First-principles data

With r²SCAN, we obtain for IrRhCo4 (Immm, No. 71) a permittivity at 633 nm (ε1) of -8.5 and a permittivity at 633 nm (ε2) of 39. With r²SCAN, we obtain for FeCo2 (I4/mmm) a permittivity at 633 nm (ε1) of -4.1 and a permittivity at 633 nm (ε2) of 15. Calculations on ScMgPtCu (F-43m) with r²SCAN yield a permittivity at 633 nm (ε1) of -6.7 and a permittivity at 633 nm (ε2) of 5.4. With r²SCAN, we obtain for BiPdMg4 (C2/c, No. 15) a permittivity at 633 nm (ε1) of -8.0 and a permittivity at 633 nm (ε2) of 25. With r²SCAN, we obtain for PdIr2Cr (R-3m, No. 166) a permittivity at 633 nm (ε1) of -15 and a permittivity at 633 nm (ε2) of 34. With r²SCAN, we obtain for Co2Pt3 (I4/mmm) a permittivity at 633 nm (ε1) of -14 and a permittivity at 633 nm (ε2) of 27. Calculations on Rh4Zr3Y (R-3m, No. 166) with r²SCAN yield a permittivity at 633 nm (ε1) of 0.15 and a permittivity at 633 nm (ε2) of 18. With r²SCAN, we obtain for HfTiBiP (P-3m1) a permittivity at 633 nm (ε1) of 3.1 and a permittivity at 633 nm (ε2) of 17. Calculations on GaZnPtRh (F-43m, No. 216) with r²SCAN yield a permittivity at 633 nm (ε1) of -1.2 and a permittivity at 633 nm (ε2) of 15. With r²SCAN, we obtain for Ga2Mg4Sr (Cmmm, No. 65) a permittivity at 633 nm (ε1) of -11 and a permittivity at 633 nm (ε2) of 22. Calculations on Ga4ZnIr5 (P4/mmm, No. 123) with r²SCAN yield a permittivity at 633 nm (ε1) of 1.8 and a permittivity at 633 nm (ε2) of 17. With r²SCAN, we obtain for Zr2Cu (C2/m) a permittivity at 633 nm (ε1) of -6.7 and a permittivity at 633 nm (ε2) of 23.